Formula, Space group, Method, Result
Zr2ON2, P1, r2SCAN meta-GGA, largest Pockels coefficient 3.60 pm/V; largest n3r 67.9 pm/V; largest n3r over the permittivity along the field 2.39 pm/V
ytterbium titanate (Yb2Ti2O7), Fd-3m, BLYP, net moment 0.18 μB per atom